DFT results

Task: estimate the r2SCAN+rVV10 result for In3GaTe4 [I-42m].
Answer: magnetic moment 0.00 μB/formula unit